With r²SCAN, we obtain for diffusion of aluminum-site silicon via aluminum vacancies in aluminum nitride (charge state -2) (remark: this method missed its lab check) a barrier height for (0 0 1) in-plane migration of 3.32 eV.
Calculations on Rb migration by the vacancy mechanism in RbThSe2F (space group P21/m) (charge: 1, path: the easiest) with HSE06 on a learned potential's paths yield a diffusion barrier of 0.74 eV.
With CCSD(T) embedded in RPA+, we obtain for manganese hopping between interstitial positions in polar orthorhombic hafnium oxide (charge state 0, unpaired electrons: 1) (remark: If the spin changes on the way, to 3 unpaired electrons, the barrier in r2SCAN could be as low as 1.61 eV; If the spin changes on the way, to 3 unpaired electrons, the barrier in HSE06 could be as low as 1.47 eV; The program warned of embedding_open_shell_cut and embedding_orbital_count_uncertain; this method missed its lab check) a migration barrier along [0 0 1] of 2.52 eV.
With RPA+ on HSE06's orbitals, we obtain for diffusion of magnesium-site indium via magnesium vacancies in magnesium oxide (charge state -1) (remark: this method missed its lab check) a 3D migration barrier of 2.35 eV.